Computed values

| formula | space group | theory | result |
|---|---|---|---|
| Hf2ZrTiO8 | Cmmm | HSE06 | volume of the conventional unit cell (24 atoms) 286.4 Å³; volume per atom 11.93 Å³ |
| trigonal Cs2LaAgI6 (cesium lanthanum silver iodide) | P-3m1 | PBEsol | unit cell volume 427.3 Å³; number of formula units Z 1; volume per atom 42.73 Å³ |
| NbP | I41md | PBEsol | unit cell volume 124.3 Å³; number of formula units Z 4 |
| monoclinic Sr6Te3Se2S | C2/m | r²SCAN+rVV10 | cell volume (24 atoms) 792.2 Å³; volume per atom 33.01 Å³ |
| monoclinic YB3O6 (yttrium metaborate) | C2 | PBEsol | unit cell volume (Z = 2) 243.0 Å³ |
| trigonal HgCl2 (mercury(II) chloride) | P-3m1 | rev-vdW-DF2 | unit cell volume 77.28 Å³; number of atoms in the cell 3 |
| W10O29 | P2/m | r²SCAN+D4 | cell volume 1072 Å³; number of atoms in the cell 78 |
| monoclinic RuCo3NiSi10 (ruthenium cobalt nickel silicide) | Cm | PBEsol | unit cell volume (30 atoms) 390.3 Å³ |
| orthorhombic intermetallic LaYGaAl | Amm2 | LDA | volume of the conventional unit cell 199.9 Å³; number of formula units Z 2; volume per atom 24.99 Å³ |
| Er4GeTe3 | Pm-3m | r²SCAN+rVV10 | cell volume (Z = 1) 215.3 Å³ |
| monoclinic RbHI2 | C2/c | LDA | unit cell volume 592.9 Å³; number of atoms in the cell 16; volume per atom 37.06 Å³ |
| Cu(NH3)2Br | C2/c | r²SCAN+rVV10 | volume of the unit cell (Z = 4) 434.4 Å³ |
| tetragonal Pb5STe4 | I4/mmm | GFN1-xTB (tight binding) | conventional cell volume 574.1 Å³; number of formula units Z 2 |
| orthorhombic intermetallic Y2Rh2Zn | Immm | r2SCAN | volume of the conventional unit cell (Z = 2) 197.9 Å³ |
| tetragonal intermetallic Pd2CuZn5 | I4/mmm | SG4 | unit cell volume (Z = 2) 215.1 Å³ |
| cubic Ti3Mn2CuO (titanium manganese copper oxide) | Fd-3m | r2SCAN | cell volume (112 atoms) 1464 Å³; volume per atom 13.07 Å³ |
| hexagonal Rh6IrB3 (rhodium iridium boride) | P63mc | r2SCAN | unit cell volume (20 atoms) 232.6 Å³; volume per atom 11.63 Å³ |
| orthorhombic intermetallic Ca2Pt5AuAl4 | Cmmm | WC | conventional cell volume 430.1 Å³; number of atoms in the cell 24; volume per atom 17.92 Å³ |
| CaGeO3 | C2/c | r2SCAN | unit cell volume (40 atoms) 536.0 Å³; volume per atom 13.40 Å³ |
| orthorhombic intermetallic TmPdGa2 | Cmcm | r2SCAN | unit cell volume (16 atoms) 284.6 Å³ |
| tetragonal intermetallic Pt2CuGa | P4/mmm | r2SCAN | unit cell volume (4 atoms) 55.84 Å³ |
| cubic intermetallic Mn2CrSn | F-43m | r2SCAN | cell volume V 272.3 Å³; number of atoms in the cell 16; volume per atom 17.02 Å³ |
| orthorhombic InGaP2 (indium gallium phosphide) | Amm2 | GFN1-xTB (tight binding) | unit cell volume 768.5 Å³; number of formula units Z 8; volume per atom 24.02 Å³ |
| tetragonal intermetallic VMo | P4/nmm | revTPSS | conventional cell volume (4 atoms) 56.82 Å³ |
| monoclinic TaWV2C4 (tantalum tungsten vanadium carbide) | P2/m | r2SCAN | cell volume V (8 atoms) 78.98 Å³; volume per atom 9.873 Å³ |
| LaSeO3F | P-1 | PBEsol | unit-cell volume 229.4 Å³; number of formula units Z 2; volume per atom 19.11 Å³ |
| orthorhombic ordered Sn0.5Ge0.5O2 | Cmmm | HSE06 | conventional cell volume 127.3 Å³; number of atoms in the cell 12; volume per atom 10.61 Å³ |
| tetragonal ZrNCl (zirconium nitride chloride) | P4/nmm | r2SCAN | conventional cell volume 106.6 Å³; number of atoms in the cell 6 |
| orthorhombic K5H4Br | Immm | PBEsol | unit cell volume (Z = 2) 510.3 Å³ |
| Na8TiAs4 | Fd-3m | r2SCAN | unit-cell volume 2582 Å³; number of atoms in the cell 104 |
| trigonal CuInO2 (copper indium oxide) | P3m1 | r²SCAN+D3(BJ)-ATM | cell volume V (4 atoms) 54.54 Å³ |
| trigonal HfMoS3Te | P3m1 | BEEF-vdW | volume of the conventional unit cell 136.8 Å³; number of formula units Z 1 |